LaMg4Si3 in P4/mmm, no. 123
functional: PBEsol
volume of the unit cell: 167.9 Å³
number of atoms in the cell: 8

Al8TiY3 in R3m, no. 160
functional: r2SCAN
volume of the unit cell (hexagonal axes): 690.1 Å³
number of formula units Z: 3

LaI3 in P63/m, no. 176
functional: PBEsol
volume of the unit cell: 303.8 Å³
number of atoms in the cell: 8

In3PSb2 in I-4m2, no. 119
functional: PBEsol
volume of the unit cell (12 atoms): 375.8 Å³

C30H30Cl10N6Pu in P-1, no. 2
functional: r2SCAN+rVV10
volume of the unit cell (Z = 1): 904.8 Å³

Bi2CaSrCs2 in Pmc21, no. 26
functional: r2SCAN+rVV10
volume of the unit cell: 516.0 Å³
number of formula units Z: 2

LiSb4Te7 in P3m1, no. 156
functional: r2SCAN+rVV10
volume of the unit cell: 368.5 Å³
number of atoms in the cell: 12

SnFe2BaO6 in P4/mmm, no. 123
functional: rigid-ion Morse (force field)
volume of the unit cell: 117.6 Å³
number of atoms in the cell: 10

RuPuB4 in Cmmm, no. 65
functional: r2SCAN
volume of the unit cell (Z = 4): 246.2 Å³

C8H7ClFNO in Cc, no. 9
functional: r2SCAN+rVV10
volume of the unit cell (Z = 4): 782.0 Å³
volume per atom: 10.29 Å³

Lu3O4 in P-1
functional: r2SCAN
volume of the unit cell: 829.4 Å³
number of formula units Z: 8

RhYSb2 in P4/nmm, no. 129
functional: r2SCAN
volume of the unit cell (Z = 2): 184.2 Å³
volume per atom: 23.02 Å³

CaZnTe2 in P-31m
functional: TM
volume of the unit cell: 331.4 Å³
number of formula units Z: 3
volume per atom: 27.61 Å³

CuAu2PdIn in P3m1
functional: SevenNet-0 (machine-learned potential)
volume of the unit cell (5 atoms): 93.08 Å³

CuLi4NCl2 in Immm, no. 71
functional: r2SCAN+SOC
volume of the unit cell (16 atoms): 249.1 Å³

Fr2CuAgS3O in Cm
functional: AM05+U
volume of the unit cell: 549.4 Å³
number of atoms in the cell: 16

PtRhRuW in Pmmm, no. 47
functional: HSEsol
volume of the unit cell: 55.73 Å³
number of formula units Z: 1
volume per atom: 13.93 Å³

WCa2O4 in I4/mmm, no. 139
functional: r2SCAN
volume of the unit cell (Z = 2): 183.8 Å³

PtMoTiHf in P4mm, no. 99
functional: HSE06
volume of the unit cell: 67.27 Å³
number of formula units Z: 1

MnCa2O4 in Pbam, no. 55
functional: r2SCAN
volume of the unit cell: 163.7 Å³
number of atoms in the cell: 14

TiEuO3Cl in C2/m, no. 12
functional: r2SCAN
volume of the unit cell: 369.5 Å³
number of formula units Z: 4

InSb in P-6m2, no. 187
functional: rev-vdW-DF2
volume of the unit cell (2 atoms): 56.32 Å³

Cd2SrAs2 in P-3m1, no. 164
functional: PET-OMAD-S (machine-learned potential)
volume of the unit cell: 125.2 Å³
number of atoms in the cell: 5

zinc-blende CdTe in F-43m, no. 216
functional: PBEsol
volume of the unit cell: 273.7 Å³
number of atoms in the cell: 8

MoTi3S2Se6 in Pmm2, no. 25
functional: rVV10
volume of the unit cell: 259.3 Å³
number of atoms in the cell: 12
volume per atom: 21.61 Å³

In6As5N in P31m
functional: PBEsol
volume of the unit cell: 306.2 Å³
number of atoms in the cell: 12

Al3Cu2Rh in Fmm2, no. 42
functional: PBE
volume of the unit cell (Z = 4): 339.9 Å³

Tc2Na3O6 in C2/m, no. 12
functional: r2SCAN
volume of the unit cell: 270.4 Å³
number of atoms in the cell: 22

Sr3BaCl8 in Pm-3m, no. 221
functional: r2SCAN
volume of the unit cell: 355.5 Å³
number of formula units Z: 1
volume per atom: 29.63 Å³

AuInP2 in P-4m2, no. 115
functional: PBE
volume of the unit cell: 92.25 Å³
number of formula units Z: 1

Y2Se2Te in I-4m2
functional: RPBE
volume of the unit cell: 354.9 Å³
number of atoms in the cell: 10

Sb2Te2S in R-3m
functional: r2SCAN+rVV10
volume of the unit cell (hexagonal axes, Z = 3): 451.8 Å³